Calculated properties

formula	symmetry	observed	theory	result
K4PuO5	P-1	-	r2SCAN	effective mass of electrons at an angle of 6° to the crystallographic b axis 18 m_0
In2Te3	I41md	In2Te3 (F-43m): electron mass 0.7 m_e (300 K)	r2SCAN+rVV10	conduction-band effective mass parallel to the ab plane 0.43 m_0; effective electron mass in the c direction 0.45 m_0
SmAsTe	Pnma, no. 62	-	r2SCAN+rVV10	electron effective mass m$_{e}$* along the b direction 0.19 m_0; effective electron mass in the c direction 0.20 m_0; electron effective mass along [100] 0.21 m_0
RbNa$_{2}$Tl$_{3}$Cl$_{6}$	C2/m, no. 12	-	r2SCAN+rVV10	electron effective mass m$_{e}$* along the b direction 0.66 m_0; effective electron mass in the c direction 1.1 m_0; effective electron mass along a* 9.6 m_0
Ba$_{2}$ScMoO$_{6}$	I4/mmm, no. 139	-	r2SCAN+U	conduction-band effective mass parallel to the ab plane 1.7 m_0; effective electron mass in the c direction 0.90 m_0
monoclinic lead(II) phosphate	C2/c, no. 15	-	r2SCAN+rVV10	m$_{e}$* at 21° from [10$\bar{1}$] 0.54 m_0; electron effective mass m$_{e}$* along the b direction 1.1 m_0; electron effective mass along [101] 1.7 m_0
CsPmTiSe$_{4}$	P2$_{1}$/m, no. 11	-	r2SCAN+rVV10	electron effective mass m$_{e}$* along the b direction 0.98 m_0; electron effective mass at 12° from the a axis 4.1 m_0; electron effective mass at 12° from the normal to the ab plane 7.3 m_0
CaCoCl$_{4}$	Cmcm, no. 63	-	r2SCAN+U+rVV10	electron effective mass m$_{e}$* along the b direction 37 m_0
gadolinium pyrogermanate	C2/m, no. 12	-	r2SCAN	conduction-band effective mass at 28° from the c axis 0.43 m_0; electron effective mass m$_{e}$* along the b direction 0.52 m_0; m$_{e}$* at 28° from the (100) plane normal 0.55 m_0
BiRuO$_{4}$	Cmcm, no. 63	-	r2SCAN	electron effective mass along [100] 1.1 m_0; effective electron mass in the c direction 2.9 m_0; electron effective mass m$_{e}$* along the b direction 6.9 m_0
C$_{15}$H$_{22}$O$_{3}$	P1, no. 1	-	r2SCAN+rVV10	electron effective mass at 7° from the a axis 1.0 m_0; conduction-band effective mass at 14° from the c axis 4.8 m_0; effective mass of electrons (13° from the normal to the a–c plane) 16 m_0
CsBa$_{2}$MoF$_{8}$	P2/m, no. 10	-	r2SCAN+U	electron effective mass at 16° from the normal to the ab plane 0.54 m_0; effective electron mass m*$_{e}$ (⊥ to that direction) 0.66 m_0
Ca6P3N	R-3	-	r2SCAN+rVV10	conduction-band effective mass parallel to the ab plane 0.33 m_0; effective electron mass in the c direction 0.31 m_0
C6H12K2MnN8O16	P-1	-	r2SCAN+U+rVV10	m$_{e}$* at 7° from the (100) plane normal 3.9 m_0; effective mass of electrons at an angle of 18° to the crystallographic b axis 9.1 m_0; conduction-band effective mass at 13° from the c axis 18 m_0
Li$_{4}$ZrTiO$_{6}$	C2, no. 5	-	r2SCAN	m$_{e}$* at 9° from [101] 1.9 m_0; electron effective mass m$_{e}$* along the b direction 1.9 m_0; m$_{e}$* at 10° from [10$\bar{1}$] 3.4 m_0
RbAg$_{2}$TeCl$_{8}$	P$\bar{1}$, no. 2	-	r2SCAN+rVV10	m$_{e}$* at 12° from [1$\bar{1}$$\bar{1}$] 1.4 m_0; m$_{e}$* at 20° from [01$\bar{1}$] 8.2 m_0
Tl$_{3}$ErI$_{6}$	C2, no. 5	-	r2SCAN+rVV10	electron effective mass m$_{e}$* along the b direction 0.53 m_0; electron effective mass at 12° from the a axis 0.60 m_0; electron effective mass at 12° from the normal to the ab plane 0.70 m_0
Ga$_{2}$TeSe$_{2}$	Cc, no. 9	-	r2SCAN+rVV10	electron effective mass at 7° from the normal to the ab plane 0.17 m_0; electron effective mass m$_{e}$* along the b direction 0.21 m_0; electron effective mass at 7° from the a axis 0.24 m_0
EuZr(BO$_{3}$)$_{2}$	R$\bar{3}$, no. 148	-	r2SCAN	conduction-band effective mass parallel to the ab plane 1.6 m_0; effective electron mass in the c direction 1.7 m_0
Al$_{2}$Se$_{5}$	I4/m, no. 87	-	r2SCAN+rVV10	conduction-band effective mass parallel to the ab plane 0.88 m_0; effective electron mass in the c direction 0.94 m_0
BaAu$_{2}$F$_{8}$	I422, no. 97	-	r2SCAN	conduction-band effective mass parallel to the ab plane 9.3 m_0; effective electron mass in the c direction 3.4 m_0
Rb$_{2}$SbB$_{3}$O$_{8}$	P2$_{1}$/c, no. 14	-	r2SCAN	electron effective mass at 15° from the a axis 0.59 m_0; electron effective mass m$_{e}$* along the b direction 0.72 m_0; electron effective mass at 15° from the normal to the ab plane 0.81 m_0
C$_{13}$H$_{11}$Br$_{2}$NO	P$\bar{1}$, no. 2	-	r2SCAN+rVV10	electron effective mass along [100] 1.9 m_0; m$_{e}$* at 22° from [1$\bar{1}$0] 22 m_0
Mg$_{9}$V$_{10}$O$_{24}$	P$\bar{1}$, no. 2	-	r2SCAN+U	electron effective mass at 3° from the a axis 2.1 m_0; effective mass of electrons (23° from the normal to the a–c plane) 22 m_0